## CaLa₃Ag₂ (space group #26)
r2SCAN results
average volume per atom: 31.1 A^3/atom

## Sr2O(CN2) (space group R-3m), interstitial Sr
HSE06 results
remark: further charges may be stable
trap level E_t − E_v (+2/+1): 2.94 eV
trap depth E_c − E_t (+2/+1): 1.98 eV
trap level E_t − E_v (+1/0): 3.54 eV
trap depth E_c − E_t (+1/0): 1.38 eV

## HoCo₂In (space group #51)
r2SCAN results
ΔE_f: -0.31 eV/atom

## Cs₂CeS₃ (space group #63)
r²SCAN+rVV10 shifted to the HSE06 gap results
theoretical optical absorption onset relative to E_g: 0.03 eV
lowest photon energy with direct absorption coefficient α_dir ≥ 10 μm⁻¹: 2.52 eV
α_dir(589 nm): 0.00 per μm
ideal solar cell efficiency for a 0.5 μm thick absorber with direct absorption only: 15.9 %

## YRh₂NiB (space group #123), uniaxially strained by +2% along [100]
PBEsol results
lowest optical phonon frequency at Γ (imaginary shown as negative): 72.86 cm^-1

## C5H3AgN6 (space group P21/c)
HSE06 results
theoretical direct band gap: 3.03 eV
theoretical band-gap energy (incl. SOC): 2.55 eV

## Hf₃S₅Te (space group #156)
rev-vdW-DF2 results
average volume per atom: 23.1 A^3/atom

## tetragonal TlSe(100)/hexagonal LaBr₃(10-10) stack
r²SCAN+rVV10 results
work of separation W_sep: 0.27 J/m^2
shortest film–substrate distance: 3.27 angstrom
interfacial dipole shift: -0.18 eV

## ordered CdAlSi₀.₅Ge₀.₅O₄F (space group #5), uniaxially strained by -0.8% along [010]
PET-OMAD-S (machine-learned potential) results
strain energy: 0.506 meV atom⁻¹
uniaxial tensile stress (negative in compression): -1.839 GPa

## B1 HfC, structure relaxed at the r²SCAN level
RPA results
ΔE_f: -1.04 eV/atom
measured: formation enthalpy -209.6 kJ/mol

## C₉H₈AgN₅O₃S₂ (space group #4)
r²SCAN+rVV10 results
Pugh ratio (K/G): 3.02
P-wave velocity V_P: 3.26 km s⁻¹
shear sound velocity: 1.56 km s⁻¹
average acoustic velocity: 1.76 km s⁻¹
Debye temperature T_D: 238 K
minimum lattice thermal conductivity κ_min: 0.73 W m-1 K-1

## MgSnO3 (space group R3c), Nd on Mg's site
HSE06 results
remark: 4f levels left out
trap level E_t − E_v (+1/0): 4.10 eV
trap depth E_c − E_t (+1/0): 0.04 eV

## C₁₈H₁₈AuN₆NaO₂S₆ (space group #2)
r²SCAN+rVV10 results
bulk modulus: 14 GPa

## SrMgNi₂In₄ (space group #38)
r2SCAN results
Fermi-level density of states: 0.39 per eV per atom

## MgZn₄Al₂ (space group #12)
LDA results
remark: doubtful
DOS within ~0.2 eV of E_F: 0.315 states/eV per atom

## amorphous Ta₀.₇La₀.₃O₂.₂ on top of GaN
dielectric-dependent PBE0 results
remark: a learned potential made the glass
theoretical insulator band gap: 5.73 eV